AsCdInS (P3m1) by r2SCAN meta-GGA -> magnetic moment 0.00 Bohr magnetons per atom
Cd3Mn2O5 (C2/m), start: HSE06 by spin-polarised G₀W₀@HSE06 -> separation between the conduction band edge and the lowest unoccupied d level in G₀W₀ starting from HSE06 4.65 eV
chalcopyrite copper gallium telluride (I-42d), (111) facet by r2SCAN meta-GGA (remark: may be polar) -> surface energy 0.48 J/m2
Zr3HfO8 (Amm2), -3% uniaxial strain along [100] by HSE06@PBE -> calculated energy gap 6.10 eV